Simulation summary

[r2SCAN] Ge₂Pd₂Y in I4/mmm: volume of the unit cell = 182.1 Å³, number of formula units Z = 2, volume per atom = 18.21 Å³
[PBE] rock-salt BaS in Fm-3m: volume of the unit cell = 268.4 Å³, number of formula units Z = 4, volume per atom = 33.55 Å³